Computed values

Q: What does r²SCAN give for V12WSi3 in Pmmm?
A: The 400–700 nm absorption cross section per volume of a sphere in water in the small-particle limit is 11 μm²/μm³ and the 700–1350 nm absorption cross section per volume of a sphere in water in the small-particle limit is 3.3 μm²/μm³.

Task: estimate the TASK result for orthorhombic InGa3PAs3 in Amm2.
Answer: computed band gap 1.1 eV

Q: What does r²SCAN give for orthorhombic CsGaO2 in Pbca?
A: The energy separation between the two highest valence bands is 0.00 eV.

Q: What does HSE give for AgAuSe in Cmcm?
A: The computed smallest valence-to-conduction band separation at the same k-point is 1.18 eV, the computed Eg^SOC is 1.11 eV and the computed lowest direct bandgap including spin-orbit interaction is 1.14 eV.

Q: What does r²SCAN+rVV10 give for triclinic CuC12N4H8Br2 in P-1?
A: The VB effective density of states at 300 K is 8.6e+20 cm^-3, the E(VB) − E(VB−1) in the spin channel of the valence-band maximum is 0.58 eV and the ΔE to VB top of opposite spin is 0.51 eV.

Q: What does r²SCAN give for the (310) surface of tetragonal V8Ru in I4/mmm (terminated by 3 V over V2Ru)?
A: The surface relaxation Δz of the outer V atoms (relative to the slab center, outward positive) is -0.21 Å.

Q: What does r²SCAN+rVV10 give for orthorhombic Rb2As3 in Fmmm?
A: The average Rb vibrational frequency ωav is 72 cm⁻¹ and the average As vibrational frequency ωav is 137 cm⁻¹.

Task: estimate the HSE06 with spin–orbit coupling result for holes in Ba(PF6)2 in P-4m2 (remark: The holes are so heavy that they may hop rather than move in bands, which the calculation assumes).
Answer: S at carrier concentration 1e+18 cm⁻³ and T = 600 K 854 uV/K, S at carrier concentration 1e+19 cm⁻³ and T = 600 K 656 uV/K, S at carrier concentration 1e+20 cm⁻³ and T = 600 K 457 uV/K and S at carrier concentration 1e+21 cm⁻³ and T = 600 K 257 uV/K

Task: estimate the r²SCAN+rVV10 result for C2/m NbTe2(20-1) on Fm-3m K2Se(111).
Answer: minimum distance across the interface d_min 3.42 Å and potential step due to the interface dipole 1.64 eV

Task: estimate the r²SCAN+rVV10 with HSE06 band edges result for a P-3m1 AgScSe2(0001)/P-3m1 Pd3P2S8(0001) junction.
Answer: Ev(AgScSe2) - Ev(Pd3P2S8) 2.12 eV and Ec(AgScSe2) - Ec(Pd3P2S8) 0.94 eV

Task: estimate the PET-OMat-S (machine-learned potential) result for rhombohedral Cd5Hg2Se7 in R3m.
Answer: cell volume per atom 30 Å^3/atom

Q: What does r²SCAN give for orthorhombic Sr5(BO3)3Cl in C2221?
A: The average Bader volume of Sr is 16.9 Å³, the average Bader volume of B is 1.7 Å³, the average Bader volume of O is 16.2 Å³ and the average Bader volume of Cl is 29.1 Å³.

Q: What does r²SCAN+U and HSE06 give for tetragonal Mg14CoFeO16 in P4/mmm?
A: The clamped-ion dielectric permittivity ε(∞) is 3.19, the ε_ionic is 7.08, the optical refractive index is 1.79, the birefringence Δn is 0.018, the below-gap reflectance is 0.080 and the αe is 30.2 Å³ per formula unit.

Q: What does PBEsol+DMFT at 600 K with J = 0.68 eV and a fixed double counting give for hexagonal ScMn6GaGe5 in P-6m2 (j: 0.68, double counting: fixed, bands: pbesol, kelvin: 600)?
A: The magnetic-ion contribution to the states at the poorer edge of the DMFT gap (0 if there is no gap or a wide band sets it) is 0.00 %.

Task: estimate the r²SCAN+rVV10 result for Mo(110) on HfO2(111) (baddeleyite structure) (remark: this method failed a lab check: a work of adhesion's change between two substrates).
Answer: interface separation energy 1.75 J/m2, W_adh (upper limit 2 × metal surface energy) 1.75 J/m2 and equilibrium contact angle 119 degrees

Task: estimate the HSE06+D3(BJ) result for triclinic As3SeS2Cl3 in P1 (53% unlike-species pairs, P1 ordering).
Answer: CBM effective mass 0.44 m₀

Q: What does r²SCAN+rVV10 give for orthorhombic Cs3KI4 in Cmmm?
A: The electron density-of-states effective mass is 0.35 m₀, the effective DOS Nc (T = 300 K) is 5.3e+18 cm^-3, the energy separation to the next conduction band is 0.28 eV, the hole effective mass mh* is 2.4 m₀, the m*_DOS,h is 6.0 m₀ and the VB effective density of states at 300 K is 3.7e+20 cm^-3.

Task: estimate the r²SCAN result for monoclinic CaYCuSe3 in P21/m.
Answer: b-axis electron effective mass 0.30 m₀ and electron effective mass me* along the a direction 0.38 m₀

Task: estimate the GGA-PBEsol result for cubic AgBC4P4 in P-43m (remark: without LO-TO splitting).
Answer: highest-frequency Γ mode without LO–TO splitting 1479 cm⁻¹

Task: estimate the GGA-PBEsol result for Nb-site Hf (Hf_Nb) (6-fold site) in orthorhombic Ba2Nb2O7 in Cmc21 (substituted fraction x = 1/8) (remark: doubtful: it relaxed to a cell whose proportions differ from the given one's by over 8%).
Answer: substitution energy E_sub 0.8 eV

Task: estimate the r²SCAN+rVV10 result for trigonal CdZnTe2 in P3m1.
Answer: incompressibility 46 GPa

Q: What does r²SCAN+rVV10 give for orthorhombic LaInSe2 in Amm2?
A: The CBM effective mass is 0.64 m₀.

Q: What does PBE0 give for the Al-C pair (Al_In–C_O) in cubic indium oxide (remark: Al_In–C_O(+6) may not be converged; C_O(+6) may not be converged)?
A: The association energy for Al_In[0] + C_O[6+] → (Al_In-C_O)[6+] (energy released on pairing) is 1.27 eV.

Q: What does HSE give for the Mg-Si pair (Mg_Al–Si_Al) in corundum (alumina) (remark: shallow levels aren't counted)?
A: The maximum stable charge is 1 e.

Q: What does r²SCAN+rVV10 give for trigonal Bi2Sn2Se5 in P-3m1?
A: The energy above the convex hull is 18 meV per atom, the E_coh is 3.28 eV per atom, the ρ_calc is 6.90 g cm⁻³ and the ΔEf with SOC is -0.381 eV per atom.
When Bi2Sn2Se5 (orthorhombic) is measured, the density is 6.7046 g/cm³ (calculated from X-ray cell).

Task: estimate the r²SCAN+rVV10 result for Si–B–C–H glass (35 at.% Si, 11 at.% B, 46 at.% C and 8 at.% H, ρ = 2.698 g/cm³) (remark: a learned potential made the glass; this method failed its lab check; its conductivities tend to be low).
Answer: κAF at 600 K 1.67 W/m·K

Task: estimate the r²SCAN result for NaBa3Sm3Si6O20 in Ama2.
Answer: shortest Si–O distance 1.58 Å, shortest Sm–O distance 2.29 Å, shortest Na–O distance 2.38 Å and shortest Ba–O distance 2.62 Å

Task: estimate the HSE result for orthorhombic Ba2PtCuAl4 in Amm2.
Answer: computed band gap 0.0 eV

Q: What does r²SCAN with HSE06 band edges give for an O vacancy (V_O) in tetragonal K2Na4Be2O5 in P42/mnm (crystallographic site 2a located at 0, 0, 0) (remark: further charges may be stable)?
A: The full width at half maximum of the emission band at 300 K for electron capture at charge +2 is 0.65 eV.

Task: estimate the r²SCAN result for tetragonal Ti3Si in P42/n.
Answer: average on-site force constant of Ti 132 N/m and average on-site force constant of Si 187 N/m

Task: estimate the r²SCAN result for tetragonal Zr2WIn in P4/mmm.
Answer: ε1 at 633 nm 12 and imaginary part of the relative permittivity at 633 nm 22

Task: estimate the r²SCAN+rVV10 result for the R3m MoS2(0001)/F-43m SiC(111)B interface.
Answer: work of separation per unit area 0.72 J/m2, minimum distance across the interface d_min 2.27 Å and potential step due to the interface dipole -0.23 eV